Computed values

compound  symmetry  case  theory  frequency ω at which the normalized cumulative κ_L of 100 nm grains reaches 50% [cm^-1]  frequency ω at which the normalized cumulative κ_L of 100 nm grains reaches 90% [cm^-1]
4H-barium manganite  -  temp. 600 K  r2SCAN+U  86  340
CuAlTeSe  Cc  at 600 K  r2SCAN  42  104
spinel CdDy₂S₄  -  temp. 600 K  r2SCAN+rVV10  41  115
Ru₂CoSr₆O₁₂  C2/m  temp. 300 K  r2SCAN+U  69  341
CuBaP₂O₇  P1̄  temp. 300 K  r2SCAN  63  284
chromium sulfide bromide  Pmmn  temp. 600 K  r2SCAN+rVV10  98  218
Al₂SrTe₄  P4/nbm  temp. 300 K  r2SCAN+rVV10  47  312
ordered MoTe₀.₅Se₁.₅  P3m1  temp. 600 K  r2SCAN+rVV10  76  129
ScMnY₂S₆  P2₁/c  temp. 300 K  r2SCAN  65  216
Th3P4  I-43d  at 300 K  r2SCAN  69  119
BiLa₃S₆  R3̄  temp. 300 K  r2SCAN+rVV10  39  108
BiSrLi  Pnma  temp. 600 K  r2SCAN+rVV10  46  76
liberite (lithium beryllium silicate)  -  temp. 600 K  r2SCAN  138  291
BeAs₂  C2/c  temp. 600 K  r2SCAN  86  184
AuCsSe₃  C2/c  temp. 300 K  r2SCAN+rVV10  25  75
BeCdS₂  I4̄2d  temp. 300 K  r2SCAN  57  220
CeKSe₄  P4/nbm  temp. 300 K  r2SCAN+rVV10  52  108
Cu2Al2TeS3  C2  at 600 K  r2SCAN  44  82
monoclinic strontium aluminosilicate  C2/c  temp. 300 K  r2SCAN  120  547
Ga₃LaBaO₇  Cmm2  temp. 300 K  r2SCAN  58  351
Ga₂MgBa₂P₄  C2/m  temp. 300 K  r2SCAN  57  190
VSrSeO₆  P3̄1c  temp. 600 K  r2SCAN  70  206
Ga₃FeLa₄O₁₂  P1̄  temp. 600 K  r2SCAN+U  69  369
CsVN2  Fd-3m  at 600 K  r2SCAN  219  459